Simulation summary

Task: estimate the GGA-PBEsol result for ordered Hf0.5Zr0.5TiN in Amm2, #38.
Answer: electrical resistivity at 300 K 30.3 μΩ·cm

Task: estimate the r²SCAN+U+rVV10 result for Cs2MnF5 in C2, #5 (remark: the magnetic order is undecided).
Answer: largest atomic magnetic moment 3.28 Bohr magnetons, saturation magnetic polarisation J_s 0.32 T and E(lowest non-FM order) − E(FM) 0.0 meV per magnetic atom

Q: What does r²SCAN give for Mg2Pt3Al in P4/mmm, #123?
A: The current spin polarization P (majority minus minority) is 0.0 %.

Q: What does GGA-PBE give for MgSb2 in I4/mcm, #140?
A: The near-Fermi-level density of states (DOS, window half-width ≈ 0.2 eV) is 0.437 states/eV per atom.

Task: estimate the phonons alone in PBEsol, at 300 K result for NiPtBe2 in Fm-3m.
Answer: electron MFP at 300 K 21.9 nm

Task: estimate the HSE06@PBE result for ZrO2 in P42/nmc, #137 (shear strain of +1.5% between the [001] and [100] directions).
Answer: calculated E_g 6.06 eV
In the lab, unstrained ZrO2 (tetragonal, P42/nmc) shows a band gap of 5.8 eV.

Q: What does r²SCAN+rVV10 give for BaNi2P2 in I4/mmm, #139?
A: The total magnetic moment per atom is 0.00 μ_B/atom.

Q: What does r²SCAN+D4 give for CdIBr in Pmmn, #59?
A: The ρ_calc is 4.75 g/cm³ and the energy relative to the most stable decomposition products is 48 meV atom⁻¹.